Computed values

MnRhAs$_2$ [P$\bar{3}$m1] was studied in r²SCAN, where its total spin moment equals 4.2 μB/formula unit.

Sr24Sb8(BSeO2)(BO3)7 [Amm2] was studied in r2SCANh, where its total spin moment equals 0.00 μB/formula unit.